Q: What does r2SCAN give for MnCoGe (P3m1)?
A: The Mn 3d partial density of states at the Fermi level per eV per Mn atom is 0.27, the Co 3d partial density of states at the Fermi level per eV per Co atom is 0.51, the Ge 4s partial density of states at the Fermi level per eV per Ge atom is 0.021 and the Ge 4p partial density of states at the Fermi level per eV per Ge atom is 0.17.

Task: estimate the r2SCAN result for MgAuIn2 (Cmcm).
Answer: Au 5d partial density of states at the Fermi level per eV per Au atom 0.064, In 5s partial density of states at the Fermi level per eV per In atom 0.068 and In 5p partial density of states at the Fermi level per eV per In atom 0.36